Calculated properties

Formula	Symmetry	System	Theory	DMFT refractive index n in the long-wavelength limit
manganese chromium vanadium oxide (MnCrVO₆)	P4̄2₁m, #113	double counting: following, bands: r2scan, kelvin: 600, wavelength: 633	r2SCAN+DMFT at 600 K with no U on the anions, paramagnetic, at long wavelengths	3.03